Simulation summary

According to PBEsol+DMFT, Ti2Fe2Ir2SnAl [P-4m2] has a linear specific heat coefficient γ of 30.312 mJ/(mol K²).

At the PBEsol+DMFT level, LaRu₂GeP [I4mm, #107] shows a linear specific heat coefficient γ of 5.175 mJ/(mol K²).

At the PBEsol+DMFT level, NiTeSe [Pmn21] (on the lattice of PdTeSe) shows a linear specific heat coefficient γ of 5.349 mJ/(mol K²).

At the PBEsol+DMFT level, Ta₃Nb [Cmcm, #63] shows a linear specific heat coefficient γ of 14.436 mJ/(mol K²).

According to PBEsol+DMFT, W₂VSnS₈ [Imm2, #44] (-0.75% equibiaxial strain in (010)) has a linear specific heat coefficient γ of 32.80 mJ/(mol K²).

According to PBEsol+DMFT, Co2Ni2Cu [P-3m1] has a linear specific heat coefficient γ of 56.15 mJ/(mol K²).

At the PBEsol+DMFT level, VFe₂Ge [I4/mmm, #139] shows a linear specific heat coefficient γ of 27.456 mJ/(mol K²).

According to PBEsol+DMFT, ZrCr₂Se [Cmcm, #63] (remark: not the ground state) has a linear specific heat coefficient γ of 5.732 mJ/(mol K²).

At the PBEsol+DMFT level, Nb3Ir3Ge2Si [P-62m] shows a linear specific heat coefficient γ of 35.721 mJ/(mol K²).

According to PBEsol+DMFT, TiAg [P4/mmm, #123] has a linear specific heat coefficient γ of 8.470 mJ/(mol K²).

According to PBEsol+DMFT, TaNb2W3 [P4/mmm] has a linear specific heat coefficient γ of 9.456 mJ/(mol K²).

At the PBEsol+DMFT level, W₃VSe₈ [P6̄m2, #187] (-0.8% equibiaxial strain in (101̄0)) shows a linear specific heat coefficient γ of 14.22 mJ/(mol K²).